We ran r²SCAN on the Y-Ir-Al compound YIrAl2 (space group Cmcm, orthorhombic) and found that its wavelength at the reflectance minimum is 440 nm and its reflectivity at the bottom of the spectral dip is 44 %.
We ran r²SCAN on BaCu2SbAs (space group P4/nmm, tetragonal) and found that its wavelength at the reflectance minimum is 620 nm and its reflectivity at the bottom of the spectral dip is 28 %.